Calculated properties

LiSrBi (P6_3/mmc, hexagonal)
functional: r2SCAN+rVV10
volume of the unit cell (Z = 2): 175.0 Å³